First-principles data

crystal & space group & functional & result \\
\hline
Ra3Ge4Se & I4/mcm & r2SCAN & cell volume V 1092 Å³; number of formula units Z 4 \\
RuCoSi4 & R-3m, no. 166 & PET-OMat-S (machine-learned potential) & cell volume V (hexagonal axes) 252.8 Å³; number of formula units Z 3; volume per atom 14.05 Å³ \\
Cr4SbP7 & P1, no. 1 & r2SCAN & cell volume V 162.4 Å³; number of atoms in the cell 12; volume per atom 13.54 Å³ \\
K2NiAs2 & Cmcm, no. 63 & r2SCAN+rVV10 & cell volume V 513.0 Å³; number of atoms in the cell 20 \\
Mg2In9Bi & P4/mmm, no. 123 & r2SCAN & cell volume V (Z = 1) 307.2 Å³ \\
Dy4Fe6RhGe6 & Im-3m, no. 229 & PBE & cell volume V (Z = 2) 552.8 Å³; volume per atom 16.26 Å³ \\
Al2NP & R3m, no. 160 & PET-MAD-S 1.6+D3(BJ) (machine-learned potential) & cell volume V (hexagonal axes, Z = 3) 176.6 Å³ \\
MgPt2Cu & P4/mmm, no. 123 & r2SCAN & cell volume V 57.40 Å³; number of formula units Z 1 \\
BaSr4Zn & P4/mmm & r2SCAN+SOC & cell volume V 288.6 Å³; number of atoms in the cell 6; volume per atom 48.09 Å³ \\
NaLi2As & R3m, no. 160 & PBEsol & cell volume V (hexagonal axes, Z = 3) 247.6 Å³ \\
HfGe2SiO8 & P2/m, no. 10 & r2SCAN & cell volume V 116.3 Å³; number of formula units Z 1; volume per atom 9.690 Å³ \\
GeO2 & P1 & PET-OMat-S (machine-learned potential) & cell volume V (Z = 4) 241.4 Å³; volume per atom 20.12 Å³ \\